Computed values

As4S5 (space group P21/m)
functional: r²SCAN+rVV10
bulk over shear modulus: 1.68
longitudinal sound speed: 2.76 km/s
transverse sound speed: 1.59 km/s
mean sound speed: 1.77 km/s
Debye temperature: 179 K
minimum lattice thermal conductivity: 0.38 W/(m K)